cubic manganese iridium boride (Mn2Ir6B) in Fm-3m was studied in DFT (r2SCAN), where its computed energy gap including spin-orbit interaction equals 0.00 eV.
A randomly mixed alloy of Cu2CdSn0.083Ge0.917Se4 in I-42m was studied in hybrid DFT (HSE06), where its computed energy gap including spin-orbit interaction equals 0.81 eV and its computed band gap bowing parameter equals 0.07 eV.
tetragonal UTc2Cu intermetallic in P4/mmm was studied in DFT (r2SCAN), where its computed energy gap including spin-orbit interaction equals 0.00 eV.